- cubic BN, Be-O pair (BeB–ON): PBE0 pair binding energy (positive if bound) for Be_B[-] + O_N[+] -> (Be_B–O_N)[0] 1.54 eV
- monoclinic TaMo2Te6 [C2/m]: r2SCAN+rVV10 minimum Mo–Te interatomic distance 2.62 Å, minimum Ta–Te interatomic distance 2.82 Å
- PbFeGe3O7(OH)2·H2O [P21/m]: r2SCAN+U elastic stiffness constant C46 1.6 GPa
- triclinic ordered Si0.5Ge0.5O2 [P1]: r²SCAN unit-cell parameter a 4.901 Å, unit-cell parameter b 7.393 Å, cell length c 7.434 Å, density ρ 3.509 g cm⁻³, mean distance to the closest neighbouring atom 1.652 Å, d_min(Ge–first shell) 1.729 Å
- tetragonal ZnGaAlTe4 [I-4], 600 K: r2SCAN+rVV10 frequency at which the normalised accumulated lattice thermal conductivity for 100 nm crystallites reaches 50% 40 cm^-1, frequency at which the normalised accumulated lattice thermal conductivity for 100 nm crystallites reaches 90% 78 cm^-1
- monoclinic C15H18O2S [P21]: r2SCAN+rVV10 mh* along b 2.7 m0, hole effective mass along the a axis 7.4 m0
- monoclinic TeSe5 [C2], Te vacancy (VTe): r2SCAN+rVV10 with HSE06 band edges (remark: further charges may be stable; From another starting structure this defect rearranged the whole cell, so a lower form exists, its energies are upper limits, and its levels may be wrong) (2+/+) charge transition level above the VBM 0.00 eV, (2+/+) charge transition level below the CBM 1.38 eV, (+/-) charge transition level above the VBM 0.26 eV, (+/-) charge transition level below the CBM 1.12 eV, (-/2-) charge transition level above the VBM 0.67 eV, (-/2-) charge transition level below the CBM 0.71 eV
- CuZn2AlSe4 [I-42m], carriers: electrons: a model fitted to full electron-phonon transport (PBEsol, on bands fitted to HSE06's) maximum n-type power factor (direction-averaged, from a model fitted to full matrix elements) 6.7 μW/(cm K²)
- orthorhombic Ti3GeO8 [C222]: r²SCAN static relative permittivity 28
- monoclinic C15H10CdO6 [P2/c], O vacancy (VO), 2e site (0, 0.51, 0.25), in equilibrium with the decomposition products of the host: r2SCAN+rVV10 with HSE06 band edges (remark: further charges may be stable) formation energy in the +2 charge state with the Fermi level at the valence band maximum -1.38 eV, formation energy in the 0 charge state with the Fermi level at the valence band maximum 1.25 eV
- 2D heterostructure PtS2/PtTeSe: r2SCAN+rVV10 with HSE06 band edges (remark: this method failed a lab check: barrier for holes) valence-band edge of PtTeSe above that of PtS2 1.250 eV
- cubic Ba4Bi3InO12 [Im-3m]: r²SCAN L* value 39, a* coordinate in CIELAB color space -8, colour coordinate b* -10, CIE 1976 a,b chroma 13
- monoclinic Cu2MgSiTeSe3 [Cm]: r²SCAN Fröhlich α (electrons) 0.223, electron polaron binding energy 7.8 meV, electron effective mass including polaronic renormalisation 0.17 m0, Fröhlich coupling constant α for holes 0.458, hole polaron binding energy 16 meV, effective longitudinal optical phonon frequency 35 meV
- Mn2O(BO3) [P21/c], (11-1) surface, ending in O over OB, from the bulk band edges: r2SCAN+U conduction band minimum below the vacuum level 3.9 eV
- orthorhombic SrInAs [Pnma], p-type carriers: HSE06 + spin-orbit coupling thermoelectric power (TEP) at 300 K with doping of 1e+18 per cubic centimetre -6 μV/K, thermoelectric power (TEP) at 300 K with doping of 1e+19 per cubic centimetre -6 μV/K, thermoelectric power (TEP) at 300 K with doping of 1e+20 per cubic centimetre 2 μV/K, thermoelectric power (TEP) at 300 K with doping of 1e+21 per cubic centimetre 11 μV/K
- trigonal Tl2PtAs2S6 [P-3]: r2SCAN+rVV10 main component Vzz of the EFG tensor at Tl -6.06 ×10²¹ V/m², η of the EFG at Tl 0.00, main component Vzz of the EFG tensor at As -18.1 ×10²¹ V/m², η of the EFG at As 0.00, magnitude of CQ(As) 136 MHz, As NQR frequency ν_NQR (highest line) 68.2 MHz